Calculated properties

1. Pt$_2$CoS$_4$ (space group Imma): DFT (r2SCAN) states at the Fermi level per eV per atom of its element (Co 3d) 0.47, states at the Fermi level per eV per atom of its element (Pt 5d) 0.46, states at the Fermi level per eV per atom of its element (S 3p) 0.34
2. PdCa$_2$Sb (space group P2$_1$/m): r2SCAN+rVV10 states at the Fermi level per eV per atom of its element (Ca 3d) 0.37, states at the Fermi level per eV per atom of its element (Pd 4d) 0.13, states at the Fermi level per eV per atom of its element (Sb 5s) 0.031, states at the Fermi level per eV per atom of its element (Sb 5p) 0.51
3. InPtTb (space group P$\bar{6}$2m): DFT (r2SCAN) states at the Fermi level per eV per atom of its element (Tb 5d) 1.04, states at the Fermi level per eV per atom of its element (Pt 5d) 0.25, states at the Fermi level per eV per atom of its element (In 5s) 0.030, states at the Fermi level per eV per atom of its element (In 5p) 0.87
4. In$_5$PtLa (space group P4/mmm): DFT (r2SCAN) states at the Fermi level per eV per atom of its element (La 5d) 0.47, states at the Fermi level per eV per atom of its element (La 4f) 0.19, states at the Fermi level per eV per atom of its element (Pt 5d) 0.21, states at the Fermi level per eV per atom of its element (In 5s) 0.077, states at the Fermi level per eV per atom of its element (In 5p) 0.29
5. Ni$_3$Ca$_2$Si$_2$ (space group Pmma): DFT (r2SCAN) states at the Fermi level per eV per atom of its element (Ca 3d) 0.30, states at the Fermi level per eV per atom of its element (Ni 3d) 0.64, states at the Fermi level per eV per atom of its element (Si 3p) 0.50
6. VNb$_3$AgS$_8$ (space group R3m): r2SCAN+rVV10 states at the Fermi level per eV per atom of its element (Ag 4d) 0.018, states at the Fermi level per eV per atom of its element (Nb 4d) 1.06, states at the Fermi level per eV per atom of its element (V 3d) 0.34, states at the Fermi level per eV per atom of its element (S 3p) 0.12
7. AgLa$_2$Sb$_4$ (space group P$\bar{4}$m2): r2SCAN+rVV10 states at the Fermi level per eV per atom of its element (La 5d) 0.28, states at the Fermi level per eV per atom of its element (La 4f) 0.11, states at the Fermi level per eV per atom of its element (Ag 4d) 0.10, states at the Fermi level per eV per atom of its element (Sb 5s) 0.029, states at the Fermi level per eV per atom of its element (Sb 5p) 0.51
8. Cu$_6$Pd$_6$La (space group Immm): DFT (r2SCAN) states at the Fermi level per eV per atom of its element (La 5d) 0.31, states at the Fermi level per eV per atom of its element (La 4f) 0.037, states at the Fermi level per eV per atom of its element (Pd 4d) 0.21, states at the Fermi level per eV per atom of its element (Cu 3d) 0.098
9. HfY (space group P$\bar{6}$m2): DFT (r2SCAN) states at the Fermi level per eV per atom of its element (Y 4d) 1.09, states at the Fermi level per eV per atom of its element (Hf 5d) 1.25
10. BiRh$_3$Mg$_2$ (space group P$\bar{3}$m1): DFT (r2SCAN) states at the Fermi level per eV per atom of its element (Rh 4d) 0.53, states at the Fermi level per eV per atom of its element (Bi 6s) 0.068, states at the Fermi level per eV per atom of its element (Bi 6p) 0.39
11. Y$_7$S (space group Cmcm): DFT (r2SCAN) states at the Fermi level per eV per atom of its element (Y 4d) 0.63, states at the Fermi level per eV per atom of its element (S 3p) 0.043
12. SnPd$_2$As (space group P2$_1$/c): DFT (r2SCAN) states at the Fermi level per eV per atom of its element (Pd 4d) 0.25, states at the Fermi level per eV per atom of its element (Sn 5s) 0.095, states at the Fermi level per eV per atom of its element (Sn 5p) 0.34, states at the Fermi level per eV per atom of its element (As 4s) 0.075, states at the Fermi level per eV per atom of its element (As 4p) 0.47